First-principles data

## SrAcTl2 (Fm-3m)
PBEsol results
ξ_clean: 208 nm
product λ⟨ω²⟩ of EPC constant and mean square phonon frequency: 38 meV²
relative width of the superconducting gap distribution on the Fermi surface: 8 %
London magnetic penetration depth of the defect-free crystal: 52 nm
ω_log: 5.8 meV